Computed values

At the DFT-r2SCAN level, ScGaGe (space group Cmcm) shows a R(450 nm) of 56 %, a R(550 nm) of 58 %, a R(633 nm) of 57 % and a R(650 nm) of 57 %.

According to DFT-r2SCAN, GaY₂Zn (space group No. 123) has a R(450 nm) of 57 %, a R(550 nm) of 56 %, a R(633 nm) of 56 % and a R(650 nm) of 56 %.

According to DFT-r2SCAN, MgNiY₂ (space group No. 123) has a R(450 nm) of 50 %, a R(550 nm) of 53 %, a R(633 nm) of 50 % and a R(650 nm) of 51 %.

At the DFT-r2SCAN level, CoMgY₂ (space group No. 123) shows a R(450 nm) of 53 %, a R(550 nm) of 51 %, a R(633 nm) of 48 % and a R(650 nm) of 49 %.

According to DFT-r2SCAN, Al₈Zn (space group No. 139) has a R(450 nm) of 89 %, a R(550 nm) of 88 %, a R(633 nm) of 83 % and a R(650 nm) of 81 %.

According to DFT-r2SCAN, Ir₂MgSc (space group No. 225) has a R(450 nm) of 48 %, a R(550 nm) of 46 %, a R(633 nm) of 61 % and a R(650 nm) of 61 %.

According to DFT-r2SCAN, Ga₄InZn (space group No. 12) has a R(450 nm) of 85 %, a R(550 nm) of 84 %, a R(633 nm) of 84 % and a R(650 nm) of 85 %.

At the DFT-r2SCAN level, MgTiZn2 (space group Fm-3m) shows a R(450 nm) of 45 %, a R(550 nm) of 50 %, a R(633 nm) of 49 % and a R(650 nm) of 49 %.

According to DFT-r2SCAN, AmMg3P3 (space group P63/mmc) has a R(450 nm) of 26 %, a R(550 nm) of 20 %, a R(633 nm) of 21 % and a R(650 nm) of 21 %.

According to r2SCAN+rVV10, HI₂ (space group No. 12) has a R(450 nm) of 16 %, a R(550 nm) of 12 %, a R(633 nm) of 28 % and a R(650 nm) of 30 %.

At the DFT-r2SCAN level, Al₄PdSi (space group No. 141) shows a R(450 nm) of 67 %, a R(550 nm) of 62 %, a R(633 nm) of 59 % and a R(650 nm) of 59 %.

According to DFT-r2SCAN, CrNi5 (space group P-62m) has a R(450 nm) of 59 %, a R(550 nm) of 63 %, a R(633 nm) of 69 % and a R(650 nm) of 68 %.

According to DFT-r2SCAN, NbIrGa (space group P-62m) has a R(450 nm) of 57 %, a R(550 nm) of 56 %, a R(633 nm) of 55 % and a R(650 nm) of 55 %.

According to DFT-r2SCAN, In₃Pt₄Sc (space group No. 139) has a R(450 nm) of 45 %, a R(550 nm) of 55 %, a R(633 nm) of 65 % and a R(650 nm) of 67 %.

According to r2SCAN+rVV10, UBi (uranium monobismuthide) (space group No. 166) has a R(450 nm) of 38 %, a R(550 nm) of 38 %, a R(633 nm) of 37 % and a R(650 nm) of 37 %.

At the DFT-r2SCAN level, Ge₄Ni₂Zr₃ (space group No. 12) shows a R(450 nm) of 47 %, a R(550 nm) of 51 %, a R(633 nm) of 52 % and a R(650 nm) of 52 %.

According to DFT-r2SCAN, Cu₂SrZn₃ (space group No. 63) has a R(450 nm) of 53 %, a R(550 nm) of 68 %, a R(633 nm) of 74 % and a R(650 nm) of 75 %.

At the DFT-r2SCAN level, Y2FeAgC (space group P4/mmm) shows a R(450 nm) of 44 %, a R(550 nm) of 45 %, a R(633 nm) of 44 % and a R(650 nm) of 43 %.

According to DFT-r2SCAN, SrIrGe (space group P-6m2) has a R(450 nm) of 50 %, a R(550 nm) of 51 %, a R(633 nm) of 52 % and a R(650 nm) of 52 %.

According to DFT-r2SCAN, AgBIr (space group No. 43) has a R(450 nm) of 47 %, a R(550 nm) of 48 %, a R(633 nm) of 49 % and a R(650 nm) of 49 %.

According to DFT-r2SCAN, Rh₆SbV (space group No. 123) has a R(450 nm) of 71 %, a R(550 nm) of 72 %, a R(633 nm) of 72 % and a R(650 nm) of 72 %.

According to DFT-r2SCAN, In₃La₂Y (space group No. 123) has a R(450 nm) of 60 %, a R(550 nm) of 60 %, a R(633 nm) of 60 % and a R(650 nm) of 61 %.

At the DFT-r2SCAN level, Au₅Pd₅Y₂ (space group No. 12) shows a R(450 nm) of 49 %, a R(550 nm) of 51 %, a R(633 nm) of 54 % and a R(650 nm) of 54 %.

At the r2SCAN+rVV10 level, AsGe₃La₈Te₄ (space group No. 166) shows a R(450 nm) of 34 %, a R(550 nm) of 32 %, a R(633 nm) of 30 % and a R(650 nm) of 30 %.

At the DFT-r2SCAN level, Mg₂Ni₃P (space group No. 166) shows a R(450 nm) of 48 %, a R(550 nm) of 57 %, a R(633 nm) of 61 % and a R(650 nm) of 61 %.

At the DFT-r2SCAN level, Pd2ZrIn (space group P63/mmc) shows a R(450 nm) of 47 %, a R(550 nm) of 52 %, a R(633 nm) of 42 % and a R(650 nm) of 40 %.

At the DFT-r2SCAN level, Ni₂Sc₃ (space group No. 148) shows a R(450 nm) of 49 %, a R(550 nm) of 54 %, a R(633 nm) of 56 % and a R(650 nm) of 56 %.

At the DFT-r2SCAN level, filled β-Mn-type Mo₃NNi₂ shows a R(450 nm) of 63 %, a R(550 nm) of 63 %, a R(633 nm) of 64 % and a R(650 nm) of 64 %.

At the DFT-r2SCAN level, Hf2ZrSi (space group Cmcm) shows a R(450 nm) of 49 %, a R(550 nm) of 51 %, a R(633 nm) of 57 % and a R(650 nm) of 58 %.

According to DFT-r2SCAN, ZrN (zirconium nitride) (space group No. 194) has a R(450 nm) of 30 %, a R(550 nm) of 30 %, a R(633 nm) of 46 % and a R(650 nm) of 49 %.

According to DFT-r2SCAN, LaAuZn2Ge (space group Imm2) has a R(450 nm) of 53 %, a R(550 nm) of 52 %, a R(633 nm) of 50 % and a R(650 nm) of 51 %.

According to DFT-r2SCAN, Ca2InSn (space group P4/mmm) has a R(450 nm) of 44 %, a R(550 nm) of 57 %, a R(633 nm) of 64 % and a R(650 nm) of 65 %.